DFT-r2SCAN run on Sr5Ga2 (Ibam) finished: ε_2^inter(0.5 eV) = 30, ε_2^inter(0.75 eV) = 33, ε_2^inter(1 eV) = 28, ε_2^inter(1.25 eV) = 24, ε_2^inter(1.5 eV) = 27, ε_2^inter(2 eV) = 16
r2SCAN shifted to the HSE06 gap run on TlMgF3 fluoroperovskite finished: static index of refraction (electronic only) = 1.77, high-frequency dielectric constant = 3.14, RI at 589 nm = 1.80, constringence = 34, direct optical absorption onset E_onset at 1 μm⁻¹ = 5.37 eV, computed absorption threshold measured from the band-gap energy = 0.13 eV
DFT-PBEsol run on Ag5Sn2 (P-1) finished: V/N = 19 Å3/atom
DFT-r2SCAN run on K2Mg2O3 (P21/c) finished: E_above_hull = 23 meV per atom, cohesive energy E_c = 4.13 eV atom⁻¹, volumetric mass density = 2.77 g/cm3
DFT-r2SCAN run on YPdZn (P-62m) finished: electron-phonon coupling parameter λ_ep = 0.68, percentage of the electron-phonon coupling constant λ from the three lowest branches = 28 %, superconducting T_c = 2.6 K, superconducting Tc from anisotropic theory = 2.8 K, critical temperature T_c estimated with McMillan's equation = 2.9 K, critical temperature T_c estimated with the Allen–Dynes equation = 3.0 K
DFT-r2SCAN run on CrMn2AlC (P4/mmm) finished: electric field gradient V_zz at Cr = -12.0 ×10²¹ V/m², η of the EFG at Cr = 0.18, abs(C_Q) for Cr = 43.7 MHz, maximum chromium nuclear quadrupole resonance (NQR) frequency = 22.0 MHz, electric field gradient V_zz at Mn = -10.1 ×10²¹ V/m², η of the EFG at Mn = 0.26
DFT-r2SCAN run on crystalline Ti3Ta on amorphous ZrO2 (remark: a learned potential made the glass; this method failed its lab check) finished: EWF = 3.541 eV
DFT-HSE06 run on KCe2Br8 (P-1) finished: computed E_g (one spin channel) = 4.51 eV
r2SCAN+rVV10 with HSE06 band edges run on film of rhombohedral RhF3(0001) on rhombohedral Al2O3(0001), lattice match 2 finished: band offset VBM(RhF3) − VBM(Al2O3) = -0.250 eV, band offset CBM(RhF3) − CBM(Al2O3) = -5.24 eV
r2SCAN+U run on MoSi2O6 (100) surface (C2/c), O termination above Mo, from the bulk band edges finished: surface electron affinity χ = 4.4 eV
DFT-r2SCAN run on Zn4TiGe2SiN8 (P1) finished: V/N = 11 Å3/atom
DFT-HSE06 run on InSiTe3 (C2/m), vacant In site (remark: further charges may be stable) finished: trap level E_t − E_v (+/2+) = 0.17 eV, trap depth E_c − E_t (+/2+) = 0.93 eV, trap level E_t − E_v (2-/+) = 0.61 eV, trap depth E_c − E_t (2-/+) = 0.48 eV, trap level E_t − E_v (3-/2-) = 0.71 eV, trap depth E_c − E_t (3-/2-) = 0.39 eV